First-principles data

Within DFT-r2SCAN, anatase TiO2 is found to have a specific heat at 300 K of 0.703 J/(g K).
Ho2S3 in Pnma was studied in DFT-r2SCAN, where its rms displacement along one axis at 0 K (Ho) equals 0.033 Å and its rms displacement along one axis at 0 K (S) equals 0.049 Å.
Pd2IrTi3 in P4/mmm was studied in DFT-r2SCAN, where its field gradient's asymmetry (Pd) equals 0.00.
Sc vacancy in CuScSb2S5 in Cmc21 (in the growth that favours it most) was studied in r2SCAN+rVV10 with HSE06 band edges (remark: further charges may be stable), where its formation energy with Fermi level at valence band top (charge +3) equals 2.44 eV, its formation energy with Fermi level at valence band top (charge +1) equals 2.10 eV, its formation energy with Fermi level at valence band top (charge -1) equals 2.59 eV and its formation energy with Fermi level at valence band top (charge -3) equals 3.71 eV.
YZnPO in R-3m (+2.25% shear strain between [1-100] and [11-20]) was studied in DFT (LDA), where its calculated band gap equals 1.04 eV.
TiGd2O5 in Pnma (at a temperature of 600 K) was studied in DFT-r2SCAN, where its cubic forces at classical thermal displacements percent of harmonic equals 20, its four phonon percent of heat carrying phonons scattering equals 7 and its tunnelling percent of conductivity equals 20.
Pd2Y3Si3(001) in Cmcm (Y termination above Pd) was studied in DFT-r2SCAN, where its work function equals 2.68 eV.
Within DFT-r2SCAN, NaLi3Np2Se6 in C2/m is found to have a volume of 23.6 Å³/atom.
MnCaO3 in R-3 (at a temperature of 600 K) was studied in r2SCAN+U, where its lattice thermal conductivity equals 4.8 W/(m K), its isotopically pure lattice thermal conductivity equals 4.8 W/(m K), its lattice thermal conductivity in 100 nm grains equals 3.8 W/(m K), its lattice thermal diffusivity equals 1.4 mm²/s, its isochoric heat capacity equals 3.32 MJ/(m³ K) and its heat capacity weighted anharmonic linewidth percent of frequency equals 3.8.
Within PET-OMat-S (machine-learned potential), the (11-20) surface of MgCd3STe3 in R3m (8.9 Å film) is found to have a surface energy of 0.20 J/m2.
GaAg2Ba in R-3m was studied in DFT-PBEsol, where its elastic constant C13 equals 22.83 GPa, its elastic constant C33 equals 65.49 GPa, its elastic constant C44 equals 10.35 GPa, its Drude plasma energy (mean over directions) equals 5.015 eV, its Drude plasma energy (in the basal plane) equals 5.903 eV and its resistivity times mean free path, ρλ (mean over directions) equals 15.20 10⁻¹⁶ Ω m².
C54-TiSi2 (-2.4% uniaxial deformation along [100]) was studied in DFT-HSE06 (remark: without LO-TO splitting), where its top optical phonon equals 448 cm-1.